MnRuSi (#62) / r2SCAN (remark: metallic, and in good metals electrons carry most of the heat) / bulk over shear modulus 2.23 / longitudinal sound speed 5.90 km/s / transverse sound speed 3.12 km/s / mean sound speed 3.49 km/s / Debye temperature 431 K / minimum lattice thermal conductivity 1.2 W/(m K)
yttrium oxyfluoride (#70) / r2SCAN / bulk over shear modulus 2.29 / longitudinal sound speed 6.69 km/s / transverse sound speed 3.52 km/s / mean sound speed 3.93 km/s / Debye temperature 481 K / minimum lattice thermal conductivity 1.3 W/(m K)
CaScHfPt<sub>2</sub> (#119) / r2SCAN (remark: metallic, and in good metals electrons carry most of the heat) / bulk over shear modulus 3.61 / longitudinal sound speed 3.88 km/s / transverse sound speed 1.74 km/s / mean sound speed 1.97 km/s / Debye temperature 207 K / minimum lattice thermal conductivity 0.51 W/(m K)
MnRu<sub>5</sub>Al<sub>4</sub> (#123) / r2SCAN (remark: metallic, and in good metals electrons carry most of the heat) / bulk over shear modulus 1.78 / longitudinal sound speed 6.76 km/s / transverse sound speed 3.83 km/s / mean sound speed 4.26 km/s / Debye temperature 536 K / minimum lattice thermal conductivity 1.4 W/(m K)
Zr<sub>6</sub>CO (#163) / r2SCAN (remark: metallic, and in good metals electrons carry most of the heat) / bulk over shear modulus 2.30 / longitudinal sound speed 5.71 km/s / transverse sound speed 2.99 km/s / mean sound speed 3.35 km/s / Debye temperature 376 K / minimum lattice thermal conductivity 0.93 W/(m K)
Nb<sub>3</sub>MnFe<sub>8</sub> (#160) / r2SCAN (remark: metallic, and in good metals electrons carry most of the heat) / bulk over shear modulus 1.75 / longitudinal sound speed 6.11 km/s / transverse sound speed 3.48 km/s / mean sound speed 3.87 km/s / Debye temperature 485 K / minimum lattice thermal conductivity 1.3 W/(m K)
Pt2ScO6 (P-31m) / r2SCAN (remark: metallic, and in good metals electrons carry most of the heat) / bulk over shear modulus 2.53 / longitudinal sound speed 5.73 km/s / transverse sound speed 2.91 km/s / mean sound speed 3.26 km/s / Debye temperature 432 K / minimum lattice thermal conductivity 1.3 W/(m K)
ZnGaAlSe4 (I-4) / r2SCAN / bulk over shear modulus 1.63 / longitudinal sound speed 4.16 km/s / transverse sound speed 2.42 km/s / mean sound speed 2.68 km/s / Debye temperature 276 K / minimum lattice thermal conductivity 0.60 W/(m K)